When CaGeN2 in No. 122 is calculated with DFT-r2SCAN, the density is 4.45 g/cm³, the energy above competing phases is 7 meV/atom and the cohesive energy is 4.68 eV/atom.
We ran DFT-r2SCAN on V6Mn5Ge in No. 71 and found that its mean Bader basin volume (V) is 11.7 Å³, its mean Bader basin volume (Mn) is 14.9 Å³ and its mean Bader basin volume (Ge) is 18.8 Å³.
We ran DFT-PBEsol on neutral v_Pt (next to 4 Au and 8 Pt) in WPt6Au in No. 123 (supercell size: 32 atoms, reference: pure elements) and found that its defect formation energy is 1.22 eV.
We ran r2SCAN+rVV10 on the orthorhombic Fe3Al2Si4 (001)/rhombohedral Tl2O (0001) interface and found that its shortest distance across is 2.55 Å and its interface dipole is 0.05 eV.
When LaBiO3 in No. 161 is calculated with DFT-HSE06, the theoretical least direct gap is 4.50 eV, the theoretical band gap with spin-orbit coupling is 3.91 eV and the theoretical least direct gap with spin-orbit coupling is 3.99 eV.
We ran DFT-PBEsol on Pt5NiGeSi2 in No. 119 and found that its volume is 15.2 Å³/atom.
We ran r2SCAN+rVV10 with HSE06 band edges on cubic ScAuSn (100) on cubic GeTe (100) and found that its valence offset (film less substrate) is 0.00265 eV and its conduction offset (film less substrate) is -0.123 eV.
When Tl2InUI6 in No. 146 is calculated with DFT-HSE06, the sizes of the largest moments within atomic spheres (U) is 2.86 μB.
When La2HfO4 in P3m1 is calculated with DFT-r2SCAN (remark: the magnetic order is undecided), the net moment is 0.04 μB/atom.
We ran DFT (LDA) on Cd3Zn3Se2Te4 in Cm (remark: doubtful: the gap is so narrow that the bands may be crossed or inverted) and found that its theoretical band gap is 0.13 eV.
We ran DD-PBE0 on Ag2SiSe3 in No. 9 (at 3 GPa) and found that its theoretical smallest direct gap is 1.944 eV.
When Ba3CaNi in No. 221 is calculated with DFT-r2SCAN, the mean Bader basin volume (Ba) is 40.7 Å³, the mean Bader basin volume (Ca) is 80.1 Å³ and the mean Bader basin volume (Ni) is 36.7 Å³.
When La2Mg12Ga7 in No. 147 is calculated with DFT-r2SCAN, the mean Bader charge (La) is 1.39 e, the mean Bader charge (Mg) is 1.42 e and the mean Bader charge (Ga) is -2.84 e.
We ran r2SCAN+rVV10 on C8H8O4W in No. 41 and found that its nearest neighbours (H–C) is 1.08 Å, its nearest neighbours (C–O) is 1.15 Å and its nearest neighbours (W–C) is 2.04 Å.
We ran DFT-r2SCAN on ZnSnP4O12 in No. 15 and found that its nearest neighbours (P–O) is 1.47 Å, its nearest neighbours (Zn–O) is 2.00 Å and its nearest neighbours (Sn–O) is 2.35 Å.
When Ba2GaSn2 in No. 12 is calculated with DFT-r2SCAN, the shear modulus is 19.6 GPa, the Young's modulus is 48.7 GPa, the Poisson ratio is 0.24, the density is 5.69 g/cm³, the hydrostatic bulk modulus is 30.9 GPa and the universal anisotropy index is 0.44.